First-principles data

We ran r²SCAN on NbCa3N3 in Cmcm, No. 63 and found that its vibrational contribution to the entropy at 50 K is 7.7 J/(mol K), its vibrational contribution to the entropy at 100 K is 37.1 J/(mol K), its vibrational contribution to the entropy at 200 K is 104.3 J/(mol K), its vibrational contribution to the entropy at 298 K is 157.5 J/(mol K), its vibrational contribution to the entropy at 600 K is 267.4 J/(mol K) and its vibrational contribution to the entropy at 1000 K is 353.5 J/(mol K).
When GaInSeS in P-3m1, No. 164 is calculated with r²SCAN+rVV10, the vibrational contribution to the entropy at 50 K is 21.2 J/(mol K), the vibrational contribution to the entropy at 100 K is 53.6 J/(mol K), the vibrational contribution to the entropy at 200 K is 105.2 J/(mol K), the vibrational contribution to the entropy at 298 K is 141.2 J/(mol K), the vibrational contribution to the entropy at 600 K is 208.4 J/(mol K) and the vibrational contribution to the entropy at 1000 K is 258.8 J/(mol K).
We ran r²SCAN on Al2AuCuSe4 in I-42m, No. 121 and found that its vibrational contribution to the entropy at 50 K is 64.0 J/(mol K), its vibrational contribution to the entropy at 100 K is 131.2 J/(mol K), its vibrational contribution to the entropy at 200 K is 234.4 J/(mol K), its vibrational contribution to the entropy at 298 K is 305.6 J/(mol K), its vibrational contribution to the entropy at 600 K is 439.2 J/(mol K) and its vibrational contribution to the entropy at 1000 K is 540.0 J/(mol K).
When rhabdophane-type SmPO4 in P6_422, No. 181 is calculated with r²SCAN, the vibrational contribution to the entropy at 50 K is 7.8 J/(mol K), the vibrational contribution to the entropy at 100 K is 29.4 J/(mol K), the vibrational contribution to the entropy at 200 K is 73.2 J/(mol K), the vibrational contribution to the entropy at 298 K is 109.2 J/(mol K), the vibrational contribution to the entropy at 600 K is 190.8 J/(mol K) and the vibrational contribution to the entropy at 1000 K is 260.4 J/(mol K).
When Gd6OsO12 in R-3 is calculated with r²SCAN, the vibrational contribution to the entropy at 50 K is 36 J/(mol K), the vibrational contribution to the entropy at 100 K is 120 J/(mol K), the vibrational contribution to the entropy at 200 K is 293 J/(mol K), the vibrational contribution to the entropy at 298 K is 433 J/(mol K), the vibrational contribution to the entropy at 600 K is 728 J/(mol K) and the vibrational contribution to the entropy at 1000 K is 961 J/(mol K).
When Mn3As in Cmcm, No. 63 is calculated with r²SCAN, the vibrational contribution to the entropy at 50 K is 11.2 J/(mol K), the vibrational contribution to the entropy at 100 K is 42.8 J/(mol K), the vibrational contribution to the entropy at 200 K is 97.2 J/(mol K), the vibrational contribution to the entropy at 298 K is 134.0 J/(mol K), the vibrational contribution to the entropy at 600 K is 201.6 J/(mol K) and the vibrational contribution to the entropy at 1000 K is 252.4 J/(mol K).
We ran r²SCAN+rVV10 on Mo2Te3Se in P3m1, No. 156 and found that its vibrational contribution to the entropy at 50 K is 21.0 J/(mol K), its vibrational contribution to the entropy at 100 K is 67.8 J/(mol K), its vibrational contribution to the entropy at 200 K is 147.0 J/(mol K), its vibrational contribution to the entropy at 298 K is 201.6 J/(mol K), its vibrational contribution to the entropy at 600 K is 303.0 J/(mol K) and its vibrational contribution to the entropy at 1000 K is 378.6 J/(mol K).
When Sc2Se3 in Immm, No. 71 is calculated with r²SCAN, the vibrational contribution to the entropy at 50 K is 17.5 J/(mol K), the vibrational contribution to the entropy at 100 K is 58.5 J/(mol K), the vibrational contribution to the entropy at 200 K is 126.0 J/(mol K), the vibrational contribution to the entropy at 298 K is 171.5 J/(mol K), the vibrational contribution to the entropy at 600 K is 256.0 J/(mol K) and the vibrational contribution to the entropy at 1000 K is 319.0 J/(mol K).
We ran r²SCAN+rVV10 on Ag2SnTe2Se in Cmc21 and found that its vibrational contribution to the entropy at 50 K is 70.2 J/(mol K), its vibrational contribution to the entropy at 100 K is 140.4 J/(mol K), its vibrational contribution to the entropy at 200 K is 232.2 J/(mol K), its vibrational contribution to the entropy at 298 K is 289.2 J/(mol K), its vibrational contribution to the entropy at 600 K is 392.4 J/(mol K) and its vibrational contribution to the entropy at 1000 K is 468.6 J/(mol K).
When SrH4P2O4 in C2/c, No. 15 is calculated with r²SCAN+rVV10, the vibrational contribution to the entropy at 50 K is 15 J/(mol K), the vibrational contribution to the entropy at 100 K is 51 J/(mol K), the vibrational contribution to the entropy at 200 K is 118 J/(mol K), the vibrational contribution to the entropy at 298 K is 169 J/(mol K), the vibrational contribution to the entropy at 600 K is 292 J/(mol K) and the vibrational contribution to the entropy at 1000 K is 404 J/(mol K).
We ran r²SCAN+U on V2F7 in C2/c and found that its vibrational contribution to the entropy at 50 K is 20.7 J/(mol K), its vibrational contribution to the entropy at 100 K is 63.0 J/(mol K), its vibrational contribution to the entropy at 200 K is 144.9 J/(mol K), its vibrational contribution to the entropy at 298 K is 211.5 J/(mol K), its vibrational contribution to the entropy at 600 K is 350.1 J/(mol K) and its vibrational contribution to the entropy at 1000 K is 460.8 J/(mol K).
When CuPS3 in P4_2/mnm, No. 136 is calculated with r²SCAN, the vibrational contribution to the entropy at 50 K is 16.5 J/(mol K), the vibrational contribution to the entropy at 100 K is 46.0 J/(mol K), the vibrational contribution to the entropy at 200 K is 99.0 J/(mol K), the vibrational contribution to the entropy at 298 K is 139.0 J/(mol K), the vibrational contribution to the entropy at 600 K is 218.5 J/(mol K) and the vibrational contribution to the entropy at 1000 K is 280.5 J/(mol K).
When InMnCu2S4 in I-42m, No. 121 is calculated with r²SCAN, the vibrational contribution to the entropy at 50 K is 31.2 J/(mol K), the vibrational contribution to the entropy at 100 K is 88.0 J/(mol K), the vibrational contribution to the entropy at 200 K is 184.8 J/(mol K), the vibrational contribution to the entropy at 298 K is 254.4 J/(mol K), the vibrational contribution to the entropy at 600 K is 387.2 J/(mol K) and the vibrational contribution to the entropy at 1000 K is 487.2 J/(mol K).
We ran r²SCAN on NiNa3H5 in Cmcm, No. 63 and found that its vibrational contribution to the entropy at 50 K is 12.6 J/(mol K), its vibrational contribution to the entropy at 100 K is 50.4 J/(mol K), its vibrational contribution to the entropy at 200 K is 118.8 J/(mol K), its vibrational contribution to the entropy at 298 K is 171.0 J/(mol K), its vibrational contribution to the entropy at 600 K is 283.5 J/(mol K) and its vibrational contribution to the entropy at 1000 K is 381.6 J/(mol K).
We ran r²SCAN on Ag2SiF6 in C2/m and found that its vibrational contribution to the entropy at 50 K is 47.7 J/(mol K), its vibrational contribution to the entropy at 100 K is 104.4 J/(mol K), its vibrational contribution to the entropy at 200 K is 189.9 J/(mol K), its vibrational contribution to the entropy at 298 K is 255.6 J/(mol K), its vibrational contribution to the entropy at 600 K is 393.3 J/(mol K) and its vibrational contribution to the entropy at 1000 K is 504.0 J/(mol K).
We ran r²SCAN+U on MoZrO4 in C2/m, No. 12 and found that its vibrational contribution to the entropy at 50 K is 5.4 J/(mol K), its vibrational contribution to the entropy at 100 K is 23.4 J/(mol K), its vibrational contribution to the entropy at 200 K is 68.4 J/(mol K), its vibrational contribution to the entropy at 298 K is 109.2 J/(mol K), its vibrational contribution to the entropy at 600 K is 199.2 J/(mol K) and its vibrational contribution to the entropy at 1000 K is 272.4 J/(mol K).
When CuSrF4 in I4/mcm, No. 140 is calculated with r²SCAN, the vibrational contribution to the entropy at 50 K is 14.4 J/(mol K), the vibrational contribution to the entropy at 100 K is 48.0 J/(mol K), the vibrational contribution to the entropy at 200 K is 111.6 J/(mol K), the vibrational contribution to the entropy at 298 K is 160.8 J/(mol K), the vibrational contribution to the entropy at 600 K is 257.4 J/(mol K) and the vibrational contribution to the entropy at 1000 K is 332.4 J/(mol K).
We ran r²SCAN on PtCa2O4 in Pbam, No. 55 and found that its vibrational contribution to the entropy at 50 K is 6.3 J/(mol K), its vibrational contribution to the entropy at 100 K is 28.0 J/(mol K), its vibrational contribution to the entropy at 200 K is 81.2 J/(mol K), its vibrational contribution to the entropy at 298 K is 130.2 J/(mol K), its vibrational contribution to the entropy at 600 K is 235.9 J/(mol K) and its vibrational contribution to the entropy at 1000 K is 321.3 J/(mol K).
When Ca2BN2H in Pnma is calculated with r²SCAN, the vibrational contribution to the entropy at 50 K is 4.8 J/(mol K), the vibrational contribution to the entropy at 100 K is 22.8 J/(mol K), the vibrational contribution to the entropy at 200 K is 64.2 J/(mol K), the vibrational contribution to the entropy at 298 K is 99.6 J/(mol K), the vibrational contribution to the entropy at 600 K is 179.4 J/(mol K) and the vibrational contribution to the entropy at 1000 K is 247.8 J/(mol K).
We ran r²SCAN+rVV10 on AgYBaTe2S in Cmcm, No. 63 and found that its vibrational contribution to the entropy at 50 K is 42.6 J/(mol K), its vibrational contribution to the entropy at 100 K is 108.6 J/(mol K), its vibrational contribution to the entropy at 200 K is 198.6 J/(mol K), its vibrational contribution to the entropy at 298 K is 255.0 J/(mol K), its vibrational contribution to the entropy at 600 K is 358.2 J/(mol K) and its vibrational contribution to the entropy at 1000 K is 434.4 J/(mol K).
We ran r²SCAN on AlGeP in P3m1, No. 156 and found that its vibrational contribution to the entropy at 50 K is 5.1 J/(mol K), its vibrational contribution to the entropy at 100 K is 18.6 J/(mol K), its vibrational contribution to the entropy at 200 K is 48.3 J/(mol K), its vibrational contribution to the entropy at 298 K is 72.0 J/(mol K), its vibrational contribution to the entropy at 600 K is 120.0 J/(mol K) and its vibrational contribution to the entropy at 1000 K is 157.5 J/(mol K).
When K2PdS2 in Immm is calculated with r²SCAN, the vibrational contribution to the entropy at 50 K is 19.5 J/(mol K), the vibrational contribution to the entropy at 100 K is 61.0 J/(mol K), the vibrational contribution to the entropy at 200 K is 127.5 J/(mol K), the vibrational contribution to the entropy at 298 K is 172.5 J/(mol K), the vibrational contribution to the entropy at 600 K is 257.0 J/(mol K) and the vibrational contribution to the entropy at 1000 K is 320.0 J/(mol K).
When Cr3CoMg2S8 in R-3m, No. 166 is calculated with r²SCAN, the vibrational contribution to the entropy at 50 K is 14 J/(mol K), the vibrational contribution to the entropy at 100 K is 70 J/(mol K), the vibrational contribution to the entropy at 200 K is 209 J/(mol K), the vibrational contribution to the entropy at 298 K is 321 J/(mol K), the vibrational contribution to the entropy at 600 K is 547 J/(mol K) and the vibrational contribution to the entropy at 1000 K is 721 J/(mol K).
We ran r²SCAN+rVV10 on AgTe3 in Im-3m, No. 229 and found that its vibrational contribution to the entropy at 50 K is 42.0 J/(mol K), its vibrational contribution to the entropy at 100 K is 94.8 J/(mol K), its vibrational contribution to the entropy at 200 K is 159.2 J/(mol K), its vibrational contribution to the entropy at 298 K is 198.0 J/(mol K), its vibrational contribution to the entropy at 600 K is 267.2 J/(mol K) and its vibrational contribution to the entropy at 1000 K is 318.0 J/(mol K).
We ran r²SCAN+U on NiMg7O8 in P4/mmm, No. 123 and found that its vibrational contribution to the entropy at 50 K is 3 J/(mol K), its vibrational contribution to the entropy at 100 K is 24 J/(mol K), its vibrational contribution to the entropy at 200 K is 122 J/(mol K), its vibrational contribution to the entropy at 298 K is 224 J/(mol K), its vibrational contribution to the entropy at 600 K is 461 J/(mol K) and its vibrational contribution to the entropy at 1000 K is 656 J/(mol K).
We ran r²SCAN on Zn4Tm8Ba5O21 in I4/m, No. 87 and found that its vibrational contribution to the entropy at 50 K is 76 J/(mol K), its vibrational contribution to the entropy at 100 K is 270 J/(mol K), its vibrational contribution to the entropy at 200 K is 642 J/(mol K), its vibrational contribution to the entropy at 298 K is 939 J/(mol K), its vibrational contribution to the entropy at 600 K is 1539 J/(mol K) and its vibrational contribution to the entropy at 1000 K is 2010 J/(mol K).
We ran r²SCAN+U on VZnO3 in Cmcm, No. 63 and found that its vibrational contribution to the entropy at 50 K is 7.0 J/(mol K), its vibrational contribution to the entropy at 100 K is 25.5 J/(mol K), its vibrational contribution to the entropy at 200 K is 65.0 J/(mol K), its vibrational contribution to the entropy at 298 K is 99.0 J/(mol K), its vibrational contribution to the entropy at 600 K is 173.0 J/(mol K) and its vibrational contribution to the entropy at 1000 K is 233.0 J/(mol K).
When Sr3SiP4 in Pnma is calculated with r²SCAN, the vibrational contribution to the entropy at 50 K is 24.8 J/(mol K), the vibrational contribution to the entropy at 100 K is 81.6 J/(mol K), the vibrational contribution to the entropy at 200 K is 178.4 J/(mol K), the vibrational contribution to the entropy at 298 K is 248.0 J/(mol K), the vibrational contribution to the entropy at 600 K is 380.0 J/(mol K) and the vibrational contribution to the entropy at 1000 K is 480.8 J/(mol K).
When B2H6 in P21/c is calculated with r²SCAN+rVV10, the vibrational contribution to the entropy at 50 K is 10.4 J/(mol K), the vibrational contribution to the entropy at 100 K is 31.2 J/(mol K), the vibrational contribution to the entropy at 200 K is 64.0 J/(mol K), the vibrational contribution to the entropy at 298 K is 88.8 J/(mol K), the vibrational contribution to the entropy at 600 K is 153.6 J/(mol K) and the vibrational contribution to the entropy at 1000 K is 221.6 J/(mol K).
We ran r²SCAN on MnCsO4 in Pnma, No. 62 and found that its vibrational contribution to the entropy at 50 K is 38.4 J/(mol K), its vibrational contribution to the entropy at 100 K is 81.0 J/(mol K), its vibrational contribution to the entropy at 200 K is 138.0 J/(mol K), its vibrational contribution to the entropy at 298 K is 179.4 J/(mol K), its vibrational contribution to the entropy at 600 K is 265.8 J/(mol K) and its vibrational contribution to the entropy at 1000 K is 337.2 J/(mol K).
We ran r²SCAN on CsCl-type HgLa and found that its vibrational contribution to the entropy at 50 K is 33.0 J/(mol K), its vibrational contribution to the entropy at 100 K is 62.4 J/(mol K), its vibrational contribution to the entropy at 200 K is 95.6 J/(mol K), its vibrational contribution to the entropy at 298 K is 115.2 J/(mol K), its vibrational contribution to the entropy at 600 K is 149.8 J/(mol K) and its vibrational contribution to the entropy at 1000 K is 175.4 J/(mol K).
We ran r²SCAN on GaPtO4 in I4_1md, No. 109 and found that its vibrational contribution to the entropy at 50 K is 4.2 J/(mol K), its vibrational contribution to the entropy at 100 K is 21.0 J/(mol K), its vibrational contribution to the entropy at 200 K is 61.8 J/(mol K), its vibrational contribution to the entropy at 298 K is 99.6 J/(mol K), its vibrational contribution to the entropy at 600 K is 186.0 J/(mol K) and its vibrational contribution to the entropy at 1000 K is 258.0 J/(mol K).